Sb3Te2 in R-3m by vdW-DF3-opt2 -> net moment per formula unit 0.00 μB
K2Sc4O7 in P-31m by PBE -> net moment per formula unit 0.00 μB